First-principles data

TiIrAl in P-62m by HISS+SOC => N(E) within ~0.2 eV of E$_F$ 0.031 states/eV per atom
Mo$_3$Nb$_2$Se$_{10}$ in Cm, two-dimensional crystal, 2-layer stack by rVV10 => N(E) within ~0.2 eV of E$_F$ 0.297 states/eV per atom
NiB in P6$_3$/mmc by r2SCAN => N(E) within ~0.2 eV of E$_F$ 0.531 states/eV per atom, mean Fermi speed 4.060 10⁵ m/s, ħω_p (directional average) 6.261 eV, Drude ħω_p (ab-plane component) 6.367 eV, Drude plasma frequency for light polarized along c 6.043 eV, ρ$_{0λ}$ averaged over transport directions 7.083 10⁻¹⁶ Ω m²
C11b AlCr$_2$, ε_[100] = -2%, uniaxial by HSE06 => N(E) within ~0.2 eV of E$_F$ 0.453 states/eV per atom, mean Fermi speed 5.012 10⁵ m/s, strain-induced change in total energy 5.847 meV per atom, uniaxial stress (tension positive) -7.847 GPa
ZrP$_2$ in P6/mmm, at the lattice parameters of ZrGa$_2$ by r2SCAN => N(E) within ~0.2 eV of E$_F$ 0.500 states/eV per atom, mean Fermi speed 7.939 10⁵ m/s
AlNiMoTa in F-43m, (110) surface plane, t$_{film}$ = 4.3 Å by PBEsol => N(E) within ~0.2 eV of E$_F$ 0.730 states/eV per atom
GaPt$_4$Ba in F-43m by rSCAN => N(E) within ~0.2 eV of E$_F$ 0.281 states/eV per atom
In$_3$Mn$_2$Y$_3$ in P-62m by r2SCAN => N(E) within ~0.2 eV of E$_F$ 0.848 states/eV per atom, DOS spin polarization near E$_F$ -23.56 %, max. atomic spin moment m$_s$ 3.733 μB